Compound  Space group  Functional  Remark  Drude plasma energy (in the basal plane) [eV]
TiPtCuZn  I-4m2, no. 119  DFT (PBEsol)  doubtful  3.909